Crystal; Symmetry; System; Method; Remark; Result
RhAsS; Pca21; -; r2SCAN meta-GGA; -; "dominant Raman mode frequency 213 cm-1; area % of the strongest Raman peak 32; Raman scattering efficiency of the most intense mode 3100 ×10⁻⁹ per cm per sr; spectrally integrated Raman efficiency (all bands) 9700 ×10⁻⁹ per cm per sr; mean optical dielectric constant 16.33"
Pt2TiZrSi2; P-4m2; -; DFT (PBEsol); doubtful; static ε_r 21.9
SnAuSb; F-43m; -; AM05; -; ⟨v_F⟩ 6.777 10⁵ m/s
K3NaSn3Se8; P4/nbm; -; r2SCAN meta-GGA; -; computed smallest direct gap 1.91 eV
WTiS4; P2; -; r2SCAN+rVV10; the magnetic order is undecided; "largest site-resolved magnetic moment 0.14 μ_B; saturation magnetic polarisation J_s 0.00 T; modulus of the electron spin polarization P(E_F) 23 %"
Mn6V8CaLiK16H48; Fm-3m; -; r2SCAN+rVV10; -; formation energy -0.26 eV per atom
Sn2Pb3MgTe6; C2/m; -; PET-OMAD-S (machine-learned potential); -; formation energy -0.41 eV per atom
CaTl2F4; I4/mmm; -; DFT (PBEsol); -; "softest optical mode frequency at q = 0 (negative if unstable) -47.91 cm-1; one-third of the trace of the high-frequency dielectric tensor 3.240; direction-averaged n(0) 1.800; double refraction (n_e − n_o) 0.042"
SnHgCu2S2Se2; Fmm2; -; B1WC; -; computed E_gap 0.54 eV
Sn3Ga2Y3; Cmcm; -; r2SCAN meta-GGA; -; "unscreened Drude plasma frequency ħω_p 3.28 eV; minimum Drude plasma frequency over polarization directions 3.14 eV; lowest plasmon frequency 13.91 eV; solar absorptivity of the opaque material 42 %; visible light transmittance of a 10 nm film 19 %; hyperbolic bandwidth 0.00 eV"
vanadium monoselenide; R-3m; -; r2SCAN+rVV10; -; incompressibility 84 GPa
dolomite-type CaSnB2O6; -; 600 K; r2SCAN meta-GGA; -; "phonon thermal conductivity along the a axis 6.3 W/mK; lattice thermal conductivity along the b axis 6.3 W/mK; κ_L along c 3.7 W/mK"